First-principles data

* BaAgSb (0001) (P63/mmc) covered by YNi2 (111) (Fd-3m): r²SCAN+rVV10 (remark: this method failed a lab check: work of separation) interfacial work of separation 1.75 J m-2